V3N2 (R-3c), (0001) surface plane, 7.1-Å-thick slab | PBEsol+DMFT | coefficient of the T-linear term in the electronic heat capacity 17.760 mJ/(mol K²)
ε-Fe, +2.25% [0001]/[1-100] shear strain | PBEsol+DMFT | coefficient of the T-linear term in the electronic heat capacity 4.240 mJ/(mol K²); vs measured: unstrained Fe (α, Im-3m): Sommerfeld coefficient = 5.02 mJ/(mol K²) (low-temperature heat capacity)
LaIn3Bi2 (C2/c) | r2SCAN+rVV10 | ΔE_hull 78 meV atom⁻¹ | atomization energy per atom 3.25 eV per atom | D(EF) 0.49 per eV per atom | unenhanced Sommerfeld coefficient γ 6.96 mJ/(mol K²) | ρ 8.61 g/cm^3 | DFT+SOC formation energy -0.363 eV per atom
Nb3BAs (Cmcm) | r²SCAN | ΔE_hull 103 meV atom⁻¹ | atomization energy per atom 6.33 eV per atom | D(EF) 0.47 per eV per atom | unenhanced Sommerfeld coefficient γ 5.60 mJ/(mol K²) | ρ 7.96 g/cm^3
MnBiO4 (I4_1/amd) | r2SCAN+U | ΔE_hull 174 meV atom⁻¹ | D(EF) 0.008 per eV per atom | unenhanced Sommerfeld coefficient γ 0.114 mJ/(mol K²) | ρ 6.49 g/cm^3 | DFT+SOC formation energy -1.279 eV per atom
Ru7Fe (Fm-3m) | PBEsol+DMFT | coefficient of the T-linear term in the electronic heat capacity 32.072 mJ/(mol K²)
CaSn2O5 (Pbam) | r2SCAN, harmonic, at constant volume | harmonic vibrational heat capacity at 298 K calculated with r2SCAN 153.6 J/(mol K)
Cu6NiCo3 (R3m), double counting: fixed, bands: pbesol, kelvin: 600 | PBEsol+DMFT at 600 K with a fixed double counting | DMFT magnetic-ion character of the band-edge states (lesser of the two edge values, 0 if there is no gap or a broad band defines it) 0.00 % | electronic heat capacity coefficient by DMFT 97 mJ/(mol K²)
La2NiIr4P3 (P-4m2) | r²SCAN | ΔE_hull 52 meV atom⁻¹ | atomization energy per atom 6.10 eV per atom | D(EF) 0.36 per eV per atom | unenhanced Sommerfeld coefficient γ 8.5 mJ/(mol K²) | ρ 11.79 g/cm^3 | DFT+SOC formation energy -0.968 eV per atom
K2PdO2 (Immm) | r2SCAN, harmonic, at constant volume | harmonic vibrational heat capacity at 298 K calculated with r2SCAN 108.5 J/(mol K)
mackinawite (FeS) (P4/nmm) | r2SCAN+rVV10 | vibrational entropy at 50 K 5.4 J/(mol K) | vibrational entropy at 100 K 16.2 J/(mol K) | vibrational entropy at 200 K 38.0 J/(mol K) | vibrational entropy at 298 K 54.6 J/(mol K) | vibrational entropy at 600 K 87.4 J/(mol K) | vibrational entropy at 1000 K 112.4 J/(mol K); vs measured: FeS (pyrrhotite-α): standard entropy = 60.29 J/(mol K) (298 K)
Cu3BSe4 (I-42m) | r2SCAN, harmonic | ratio of the frequencies just above and just below the lowest phonon gap in r2SCAN (1 for a gapless spectrum) 2.14 | phonon zero-point energy computed with the r2SCAN functional 37.8 meV atom⁻¹ | DFT (r2SCAN) vibrational entropy at T = 298 K 254.4 J/(mol K)